| Formula | Symmetry | Functional | Remark | Result |
|---|---|---|---|---|
| PdAl<sub>2</sub>Si<sub>2</sub> | P-3m1, No. 164 | LDA | - | unit-cell volume 83.14 Å³; number of formula units Z 1 |
| hexagonal LaBr<sub>3</sub> | - | RPBE | - | unit cell volume (8 atoms) 272.7 Å³; volume per atom 34.08 Å³ |
| TiCoNi<sub>2</sub>Al<sub>2</sub> | Amm2, No. 38 | AM05 | - | conventional cell volume 144.9 Å³; number of atoms in the cell 12 |
| IrZn<sub>4</sub> | I4/m, No. 87 | r2SCAN | - | conventional cell volume (10 atoms) 137.5 Å³; volume per atom 13.75 Å³ |
| Pb2CuO4 | I4/mmm | TM | - | cell volume V 182.8 Å³; number of formula units Z 2 |
| fluorite-type LuH<sub>2</sub> | - | r²SCANh | - | volume of the conventional unit cell 125.0 Å³; number of formula units Z 4 |
| EuCrC<sub>3</sub> | Pmma, No. 51 | PBE+U | - | conventional cell volume (10 atoms) 151.1 Å³ |
| Mn<sub>5</sub>Al | Cmmm, No. 65 | r2SCAN | - | unit-cell volume (Z = 2) 165.6 Å³ |
| B1 PbS | - | r²SCAN+rVV10 | - | unit-cell volume (8 atoms) 210.3 Å³ |
| CsLiMgS<sub>2</sub> | I-4m2, No. 119 | LAK | - | cell volume 250.9 Å³; number of formula units Z 2; volume per atom 25.09 Å³ |
| ScPdGa | P-62m | PET-OMat-S (machine-learned potential) | - | unit cell volume (Z = 3) 158.3 Å³ |
| Tl<sub>4</sub>PbTe<sub>3</sub> | I4/mcm, No. 140 | r²SCAN+rVV10 | - | cell volume (Z = 4) 1034 Å³ |
| InGa<sub>3</sub>P<sub>3</sub>Sb | R3m, No. 160 | HISS | - | unit cell volume (hexagonal axes) 558.5 Å³; number of formula units Z 3 |
| La<sub>2</sub>InAl | Imm2, No. 44 | r2SCAN | - | cell volume V 229.4 Å³; number of formula units Z 2 |
| MgZn5O6 | P-3m1 | rigid-ion Morse (force field) | - | volume of the conventional unit cell (Z = 1) 109.6 Å³; volume per atom 9.130 Å³ |
| La<sub>3</sub>ScN | Pm-3m, No. 221 | MACE-MPA-0 (machine-learned potential) | - | unit cell volume 137.8 Å³; number of formula units Z 1 |
| K<sub>2</sub>Cu | P6/mmm, No. 191 | LAK | - | unit cell volume 112.4 Å³; number of formula units Z 1 |
| Na<sub>6</sub>Mg<sub>7</sub>Pt<sub>16</sub> | Fm-3m, No. 225 | r2SCAN | - | cell volume V (116 atoms) 2069 Å³ |
| AgNiGaAl | P4mm, No. 99 | PBEsol | - | unit cell volume (Z = 1) 55.68 Å³ |
| SrPb<sub>2</sub>Te<sub>3</sub> | P-3m1, No. 164 | r2SCAN | - | unit cell volume 216.2 Å³; number of atoms in the cell 6 |
| wurtzite HgS | - | PET-OMat-S+D3(BJ) (machine-learned potential) | - | unit cell volume (4 atoms) 103.9 Å³; volume per atom 25.98 Å³ |
| PdPtSbAs | P3m1 | PBEsol | - | cell volume V (Z = 1) 75.66 Å³ |
| SnGe<sub>3</sub>TeSe<sub>3</sub> | Pm, No. 6 | rVV10 | - | volume of the conventional unit cell 218.6 Å³; number of atoms in the cell 8 |
| Mo<sub>3</sub>TiN<sub>4</sub> | Pm-3m, No. 221 | vdW-DF-cx | - | unit cell volume 78.46 Å³; number of formula units Z 1; volume per atom 9.808 Å³ |
| NaMoCl<sub>6</sub> | R-3, No. 148 | PET-OMat-S (machine-learned potential) | - | unit cell volume (hexagonal axes, 24 atoms) 659.6 Å³; volume per atom 27.48 Å³ |
| Y<sub>8</sub>Ir | P-62m, No. 189 | r2SCAN | - | cell volume V (Z = 1) 272.5 Å³; volume per atom 30.28 Å³ |
| Cd<sub>5</sub>Hg<sub>3</sub>S<sub>8</sub> | P3m1, No. 156 | PBEsol | - | unit cell volume 399.2 Å³; number of atoms in the cell 16 |
| Rb2CuAuO4 | Amm2 | PBEsol | doubtful: it relaxed to a cell whose proportions differ from the given one's by over 8% | unit cell volume (Z = 2) 327.6 Å³; volume per atom 20.47 Å³ |
| Li<sub>2</sub>ZrSO<sub>6</sub> | R3, No. 146 | r2SCAN | - | volume of the conventional unit cell (hexagonal axes, 30 atoms) 275.2 Å³ |
| La7Pd2Zn | P4/mbm | r2SCAN | - | unit-cell volume 616.0 Å³; number of formula units Z 2 |
| Hf<sub>4</sub>MoSe<sub>5</sub>Te<sub>5</sub> | P3m1, No. 156 | rev-vdW-DF2 | - | conventional cell volume 393.3 Å³; number of formula units Z 1 |
| HgMgS<sub>2</sub> | R3m, No. 160 | PET-OMat-S (machine-learned potential) | - | volume of the unit cell (hexagonal axes) 299.3 Å³; number of formula units Z 3 |